Simulation summary

[r2SCAN+rVV10] cubic ThN(100)/tetragonal LaCuOS(001) interface (remark: this method failed a lab check: work of separation): interface separation energy = 2.00 J m⁻²
[DFT-r2SCAN] CaPb [P4/mmm]: cell volume per atom = 29 Å³/atom
[HSE06 + spin-orbit coupling] RhSi [P21/c], holes: S at carrier concentration 1e+18 cm⁻³ and T = 900 K = -11 μV/K, S at carrier concentration 1e+19 cm⁻³ and T = 900 K = -9 μV/K, S at carrier concentration 1e+20 cm⁻³ and T = 900 K = 4 μV/K, S at carrier concentration 1e+21 cm⁻³ and T = 900 K = 56 μV/K
[HISS+SOC] HfO2 [Pmn21], +3.38% shear strain between [100] and [010]: calculated energy gap = 6.3 eV; vs measured: unstrained HfO2 (phase not stated): band gap 5.68 eV
[DFT-r2SCAN] TlRuOCl4 [C2/m] (remark: The state that began with all its spins parallel has lost its moments, and lies 44 meV per spin above this order in r2SCAN+rVV10, which is far less than parallel spins do in the model. So its spins don't follow the model, and none of these values can be relied on): mean combined spin moment of each Ru atom and the polarization it induces = 1.13 Bohr magnetons
[r2SCAN+rVV10 with HSE06 band edges] F-43m SiC(110) on I4/mcm Ba3SiO5(112): VBO (SiC − Ba3SiO5) = -1.12 eV, CBO (SiC − Ba3SiO5) = -3.84 eV
[DFT-r2SCAN] CrFe2Rh9 [P4/mmm] (remark: metallic, and in good metals electrons carry most of the heat): Pugh's ductility index (B/G) = 1.88, v_l = 6.08 km/s, transverse acoustic velocity = 3.39 km/s, mean sound speed = 3.77 km/s, characteristic Debye temperature Θ = 472 K, minimum phonon thermal conductivity = 1.3 W/m-K
[DFT-HSE06] NiIn2 [I4/mcm] (remark: doubtful): N(E) within ~0.2 eV of E_F = 0.339 states/eV per atom